Cr12Al17 (I-43m) | r2SCAN | nearest neighbours (Cr–Cr): 2.35 Å | nearest neighbours (Cr–Al): 2.64 Å | nearest neighbours (Al–Al): 2.72 Å
cobalt(II) fluoride (CoF2) (Pnma) | r2SCAN+U | nearest neighbours (Co–F): 2.02 Å
3R-AgNiO2 (R-3m) | r2SCAN | nearest neighbours (Ni–O): 1.95 Å | nearest neighbours (Ag–O): 2.08 Å
CaLa2Ru (R3m) | r2SCAN | nearest neighbours (La–Ru): 2.81 Å | nearest neighbours (Ca–La): 4.07 Å
Ag5Cu3HP4O16 (C2/c) | r2SCAN | nearest neighbours (H–O): 1.19 Å | nearest neighbours (P–O): 1.51 Å | nearest neighbours (Cu–O): 1.92 Å | nearest neighbours (Ag–O): 2.31 Å
Nb3SnH2 (Ama2) | r2SCAN | nearest neighbours (Nb–H): 1.93 Å | nearest neighbours (Nb–Sn): 3.00 Å
Hf5TaFe4 (P4/mmm) | r2SCAN | nearest neighbours (Hf–Fe): 2.70 Å | nearest neighbours (Hf–Ta): 3.01 Å
MgPd3Ag (C2/c) | r2SCAN | nearest neighbours (Mg–Pd): 2.75 Å | nearest neighbours (Pd–Ag): 2.76 Å
Li3GaH6 (P2_1/c) | r2SCAN | nearest neighbours (Ga–H): 1.73 Å | nearest neighbours (Li–H): 1.88 Å
Ti6Ni5Pt (P-1) | r2SCAN | nearest neighbours (Ti–Ni): 2.38 Å | nearest neighbours (Ti–Ti): 2.63 Å | nearest neighbours (Ti–Pt): 2.64 Å
PtCu5Au2 (I4/mmm) | r2SCAN | nearest neighbours (Cu–Cu): 2.58 Å | nearest neighbours (Pt–Cu): 2.58 Å | nearest neighbours (Cu–Au): 2.71 Å
SrRuIrP2 (I-4m2) | r2SCAN | nearest neighbours (Ir–P): 2.33 Å | nearest neighbours (Ru–P): 2.33 Å | nearest neighbours (Sr–P): 3.31 Å
UO2(O2)·4H2O (C2/c) | r2SCAN+rVV10 | nearest neighbours (O–H): 0.98 Å | nearest neighbours (O–O): 1.44 Å | nearest neighbours (U–O): 1.80 Å
Ba6RhN (C2/m) | r2SCAN+rVV10 | nearest neighbours (Ba–N): 2.76 Å | nearest neighbours (Ba–Rh): 2.98 Å
CsAcS2 (R-3m) | r2SCAN+rVV10 | nearest neighbours (Ac–S): 3.01 Å | nearest neighbours (Cs–S): 3.56 Å
Na2PbP4O12 (P4/nbm) | r2SCAN | nearest neighbours (P–O): 1.49 Å | nearest neighbours (Na–O): 2.32 Å | nearest neighbours (Pb–O): 2.62 Å
YSc3Ru2 (P4/mmm) | r2SCAN | nearest neighbours (Sc–Ru): 2.71 Å | nearest neighbours (Y–Y): 3.25 Å
Th7Ru3 (P6_3mc) | r2SCAN | nearest neighbours (Th–Ru): 2.82 Å
Hf2NbSn (P4/mmm) | r2SCAN | nearest neighbours (Hf–Nb): 2.97 Å | nearest neighbours (Hf–Sn): 3.05 Å
RbTl2TaBr8 (P2/m) | r2SCAN+rVV10 | nearest neighbours (Ta–Br): 2.49 Å | nearest neighbours (Tl–Br): 3.04 Å | nearest neighbours (Rb–Br): 3.51 Å
CsGeTaS5 (P-1) | r2SCAN+rVV10 | nearest neighbours (Ge–S): 2.19 Å | nearest neighbours (Ta–S): 2.32 Å | nearest neighbours (Cs–S): 3.51 Å
GeSbTe3 (P2_1/m) | r2SCAN+rVV10 | nearest neighbours (Ge–Te): 2.76 Å | nearest neighbours (Sb–Te): 2.99 Å
Hf4InAlN2 (P-6m2) | r2SCAN | nearest neighbours (Hf–N): 2.24 Å | nearest neighbours (Hf–Al): 2.93 Å | nearest neighbours (Hf–In): 3.08 Å
C12H9Cl3N2Sn (P-1) | r2SCAN+rVV10 | nearest neighbours (H–C): 1.08 Å | nearest neighbours (N–N): 1.26 Å | nearest neighbours (C–C): 1.38 Å | nearest neighbours (Sn–C): 2.11 Å | nearest neighbours (Sn–Cl): 2.35 Å